1. Mn2Eu2BaO7 (Cmcm): r²SCAN+U nearest-neighbour bond length d(Mn–O) 1.96 Å, nearest-neighbour bond length d(Eu–O) 2.29 Å, nearest-neighbour bond length d(Ba–O) 2.70 Å
2. GaAg2Ca5 (I4/mcm): r²SCAN first-neighbor distance r(Ag–Ag) 2.76 Å, nearest-neighbour bond length d(Ca–Ag) 3.15 Å, nearest-neighbour bond length d(Ca–Ga) 3.32 Å
3. CoLa6As2 (Pmc2_1): r²SCAN+rVV10 nearest-neighbour bond length d(La–Co) 2.79 Å, nearest-neighbour bond length d(La–As) 3.16 Å
4. AuBa2As3 (Fmmm): r²SCAN+rVV10 nearest-neighbour bond length d(Au–As) 2.49 Å, first-neighbor distance r(As–As) 2.50 Å, nearest-neighbour bond length d(Ba–As) 3.29 Å
5. C16H18FNO2 (C2): r²SCAN+rVV10 nearest-neighbour bond length d(H–N) 1.04 Å, nearest-neighbour bond length d(C–H) 1.08 Å, nearest-neighbour bond length d(C–O) 1.25 Å, nearest-neighbour bond length d(C–F) 1.36 Å, first-neighbor distance r(C–C) 1.38 Å
6. PtPdSr2 (Fm-3m): r²SCAN nearest-neighbour bond length d(Sr–Pd) 3.18 Å, nearest-neighbour bond length d(Sr–Pt) 3.18 Å
7. AuTiB (Cmcm): r²SCAN first-neighbor distance r(B–B) 1.76 Å, nearest-neighbour bond length d(Ti–B) 2.33 Å, nearest-neighbour bond length d(Au–B) 2.37 Å
8. Ti3InMg2S8 (R-3m): r²SCAN nearest-neighbour bond length d(Mg–S) 2.42 Å, nearest-neighbour bond length d(Ti–S) 2.50 Å, nearest-neighbour bond length d(In–S) 2.62 Å
9. K2TeOF4 (Cmcm): r²SCAN nearest-neighbour bond length d(Te–O) 1.79 Å, nearest-neighbour bond length d(Te–F) 2.08 Å, nearest-neighbour bond length d(K–F) 2.58 Å
10. ZrBaLi2F8 (I-4): r²SCAN nearest-neighbour bond length d(Li–F) 1.91 Å, nearest-neighbour bond length d(Zr–F) 2.08 Å, nearest-neighbour bond length d(Ba–F) 2.57 Å
11. Ce4Pa3UN8 (R-3m): r²SCAN nearest-neighbour bond length d(U–N) 2.37 Å, nearest-neighbour bond length d(Pa–N) 2.40 Å, nearest-neighbour bond length d(Ce–N) 2.61 Å
12. Ga3Ru4V (I4/mmm): r²SCAN nearest-neighbour bond length d(Ru–Ga) 2.59 Å, nearest-neighbour bond length d(V–Ru) 2.59 Å